{"compound": "Sc2TcAg", "space_group": "P4/mmm", "method": "r2SCAN+rVV10", "volume of the unit cell [Å³]": 72.48, "number of formula units Z": 1}
{"compound": "bismuth indium nitride (Bi3InN4)", "space_group": "I4/mmm, tetragonal", "method": "PBEsol", "cell volume [Å³]": 249.2, "number of atoms in the cell": 16, "volume per atom [Å³]": 15.58}
{"compound": "MgCdZn intermetallic", "space_group": "Imma, orthorhombic", "method": "PBEsol", "volume of the unit cell (Z = 4) [Å³]": 225.4}
{"compound": "Cd3BeSe4", "space_group": "P-43m", "method": "HSE06+D3", "cell volume (8 atoms) [Å³]": 194.7, "volume per atom [Å³]": 24.34}
{"compound": "anatase-type zirconium dioxide", "space_group": "I4_1/amd, tetragonal", "method": "r2SCAN", "volume of the conventional unit cell (Z = 4) [Å³]": 172.5, "volume per atom [Å³]": 14.38}
{"compound": "La5Se4I", "space_group": "R-3m, rhombohedral", "method": "r2SCAN", "volume of the conventional unit cell (hexagonal axes, Z = 3) [Å³]": 891.0}
{"compound": "TaCu3 intermetallic", "space_group": "P-6m2, hexagonal", "method": "EAM (force field)", "unit cell volume [Å³]": 53.91, "number of formula units Z": 1}
{"compound": "LiNbOsGe", "space_group": "F-43m", "method": "r2SCAN", "cell volume V [Å³]": 228.9, "number of formula units Z": 4}
{"compound": "Hf3Lu4N4S6", "space_group": "Pm, monoclinic", "method": "PBEsol", "cell volume V (Z = 1) [Å³]": 298.9}
{"compound": "Ti3Ir2AuGa2Al", "space_group": "Amm2", "method": "r2SCAN+SOC", "unit cell volume (Z = 2) [Å³]": 277.4}
{"compound": "Ag3Rh intermetallic", "space_group": "Pm-3m, cubic", "method": "PBEsol", "volume of the unit cell (4 atoms) [Å³]": 63.11}
{"compound": "ScTiCN", "space_group": "P4/mmm", "method": "r2SCAN", "unit-cell volume (4 atoms) [Å³]": 43.04, "volume per atom [Å³]": 10.76}
{"compound": "beryllium zinc tin antimonide (BeZnSn2Sb4)", "space_group": "I-42m, tetragonal", "method": "r2SCAN", "unit cell volume [Å³]": 478.4, "number of formula units Z": 2, "volume per atom [Å³]": 29.90}
{"compound": "zirconium platinum antimonide (Zr3Pt3Sb4)", "space_group": "I-43d, cubic", "method": "r2SCAN", "conventional cell volume [Å³]": 844.0, "number of formula units Z": 4}
{"compound": "barium lanthanum copper selenide (BaLaCuSe4)", "space_group": "I4mm, tetragonal", "method": "r2SCAN+D4", "unit cell volume (14 atoms) [Å³]": 352.3}
{"compound": "Co3Fe3Cu2 intermetallic", "space_group": "Cmmm, orthorhombic", "method": "PBEsol", "unit cell volume [Å³]": 174.8, "number of formula units Z": 2}
{"compound": "Na2Au2Zn", "space_group": "I4/mmm", "method": "PBEsol", "cell volume (10 atoms) [Å³]": 241.7}
{"compound": "GaAl6As6Sb", "space_group": "R3m", "method": "GFN1-xTB (tight binding)", "unit cell volume (hexagonal axes) [Å³]": 948.0, "number of formula units Z": 3}
{"compound": "TaRu5 intermetallic", "space_group": "P-62m, hexagonal", "method": "PBEsol", "cell volume [Å³]": 84.03, "number of formula units Z": 1, "volume per atom [Å³]": 14.00}
{"compound": "Sn3Si", "space_group": "P-4m2", "method": "PET-OMat-S (machine-learned potential)", "cell volume (4 atoms) [Å³]": 128.8, "volume per atom [Å³]": 32.20}
{"compound": "Ti4SiC2As", "space_group": "P-6m2, hexagonal", "method": "r2SCAN", "conventional cell volume [Å³]": 105.0, "number of formula units Z": 1}
{"compound": "lead manganese indium bromide (PbMnIn2Br6)", "space_group": "P2_1/c, monoclinic", "method": "r2SCAN+U+rVV10", "cell volume V [Å³]": 627.6, "number of atoms in the cell": 20, "volume per atom [Å³]": 31.38}
{"compound": "gadolinium yttrium germanide (GdYGe2)", "space_group": "Amm2, orthorhombic", "method": "PBEsol", "conventional cell volume [Å³]": 178.6, "number of atoms in the cell": 8}
{"compound": "Cr3Fe intermetallic", "space_group": "Pm-3n, cubic", "method": "HSE06", "remark": "doubtful", "cell volume V [Å³]": 86.27, "number of atoms in the cell": 8}